Calculated properties

## triclinic TeI₄ (space group P1̄)
r2SCAN+rVV10 results
hull distance: 0.0 meV atom⁻¹
cohesion energy: 1.79 eV atom⁻¹
density: 5.08 g/cm3
spin-orbit-corrected formation energy per atom: -0.122 eV atom⁻¹
observed: TeI4 (phase not stated): density 5.05 g/cm³ (288 K), formation enthalpy -42 kJ/mol (298 K, e.m.f. of galvanic cells)

## rhombohedral Hf₇Cu₄S₁₆ (space group R3m)
DFT-r2SCAN results
hull distance: 0.0 meV atom⁻¹
cohesion energy: 5.44 eV atom⁻¹
density: 6.00 g/cm3
spin-orbit-corrected formation energy per atom: -1.461 eV atom⁻¹

## trigonal Cr₂CeKO₈ (space group P3̄m1)
r2SCAN+U results
hull distance: 63 meV atom⁻¹
density: 3.08 g/cm3

## tetragonal ZnTl₂CsBr₅ (space group I4/mcm)
r2SCAN+rVV10 results
hull distance: 0.0 meV atom⁻¹
cohesion energy: 2.89 eV atom⁻¹
density: 5.68 g/cm3
spin-orbit-corrected formation energy per atom: -1.225 eV atom⁻¹

## C11H11NO2 (space group P21)
r2SCAN+rVV10 results
hull distance: 147 meV atom⁻¹
cohesion energy: 5.06 eV atom⁻¹
density: 1.43 g/cm3

## trigonal SnInTlCl₆ (space group P312)
r2SCAN+rVV10 results
hull distance: 53 meV atom⁻¹
cohesion energy: 3.11 eV atom⁻¹
density: 3.85 g/cm3
spin-orbit-corrected formation energy per atom: -1.265 eV atom⁻¹

## orthorhombic Y₂NCl₃ (space group Pbcn)
DFT-r2SCAN results
hull distance: 0.0 meV atom⁻¹
cohesion energy: 5.28 eV atom⁻¹
density: 3.77 g/cm3

## monoclinic EuLi₂GeSeS₃ (space group Cm)
DFT-r2SCAN results
hull distance: 4 meV atom⁻¹
cohesion energy: 3.95 eV atom⁻¹
density: 4.02 g/cm3

## triclinic C₂₂H₂₆Cd₂N₈O₁₈ (space group P1̄)
r2SCAN+rVV10 results
hull distance: 262 meV atom⁻¹
cohesion energy: 4.74 eV atom⁻¹
density: 2.04 g/cm3

## monoclinic UK₂Br₄F₂ (space group C2/m)
r2SCAN+U results
hull distance: 45 meV atom⁻¹
density: 4.20 g/cm3

## trigonal Mo₃WTe₂Se₆ (space group P3m1)
r2SCAN+rVV10 results
hull distance: 25 meV atom⁻¹
cohesion energy: 4.55 eV atom⁻¹
density: 7.62 g/cm3
spin-orbit-corrected formation energy per atom: -0.574 eV atom⁻¹

## BaGeSe3 (space group P21/c)
r2SCAN+rVV10 results
hull distance: 0.0 meV atom⁻¹
cohesion energy: 4.10 eV atom⁻¹
density: 5.01 g/cm3
observed: BaGeSe3 (orthorhombic): density 4.93 g/cm³ (calculated from lattice parameters)

## orthorhombic AlAsO₄ (space group C222₁)
DFT-r2SCAN results
hull distance: 12 meV atom⁻¹
cohesion energy: 5.13 eV atom⁻¹
density: 3.03 g/cm3
observed: AlAsO4 (trigonal, P3121): density 3.36 g/cm³ (293 K, X-ray density)

## monoclinic Ca₄GeI₄ (space group C2/m)
r2SCAN+rVV10 results
hull distance: 0.0 meV atom⁻¹
cohesion energy: 3.59 eV atom⁻¹
density: 3.93 g/cm3
spin-orbit-corrected formation energy per atom: -1.491 eV atom⁻¹

## cubic CdS (space group Pm3̄n)
r2SCAN+rVV10 results
hull distance: 138 meV atom⁻¹
cohesion energy: 2.85 eV atom⁻¹
density: 3.86 g/cm3
observed: CdS (P63mc): cohesive energy 538 kJ/mol (heats of formation); CdS (greenockite, P63mc): density 4.9 g/cm³ (298 K, specific gravity)

## triclinic C₁₃H₁₅ClN₄O₃ (space group P1)
r2SCAN+rVV10 results
hull distance: 264 meV atom⁻¹
cohesion energy: 4.77 eV atom⁻¹
density: 1.49 g/cm3

## tetragonal MgCs₂Br₄ (space group I4/mmm)
r2SCAN+rVV10 results
hull distance: 14 meV atom⁻¹
cohesion energy: 3.27 eV atom⁻¹
density: 4.03 g/cm3

## Fr4HfPo4 (space group I-42m)
r2SCAN+rVV10 results
hull distance: 0.0 meV atom⁻¹
density: 6.41 g/cm3
spin-orbit-corrected formation energy per atom: -0.913 eV atom⁻¹

## RbK3Cd2Sn2 (space group Pm)
DFT-r2SCAN results
hull distance: 3 meV atom⁻¹
cohesion energy: 1.78 eV atom⁻¹
density: 3.55 g/cm3
spin-orbit-corrected formation energy per atom: -0.288 eV atom⁻¹

## tetragonal Bi₂HoO₄Br (space group P4/mmm)
DFT-r2SCAN results
remark: 4f levels left out
hull distance: 0.0 meV atom⁻¹
density: 8.73 g/cm3
spin-orbit-corrected formation energy per atom: -2.103 eV atom⁻¹

## Rb2PuO3 (space group C2/m)
DFT-r2SCAN results
hull distance: 0.0 meV atom⁻¹
cohesion energy: 4.68 eV atom⁻¹
density: 6.79 g/cm3
spin-orbit-corrected formation energy per atom: -2.494 eV atom⁻¹

## triclinic GaLaBa₂Se₅ (space group P1̄)
r2SCAN+rVV10 results
hull distance: 8 meV atom⁻¹
cohesion energy: 4.76 eV atom⁻¹
density: 5.32 g/cm3

## triclinic C₁₀H₁₈N₄O₄S₃ (space group P1̄)
r2SCAN+rVV10 results
hull distance: 290 meV atom⁻¹
cohesion energy: 4.27 eV atom⁻¹
density: 1.53 g/cm3

## SeO2 (space group P41212)
DFT-r2SCAN results
hull distance: 57 meV atom⁻¹
cohesion energy: 3.38 eV atom⁻¹
density: 4.18 g/cm3
observed: SeO2 (selenolite, tetragonal, P42/mbc): density 4.161 g/cm³ (299 K, X-ray diffraction)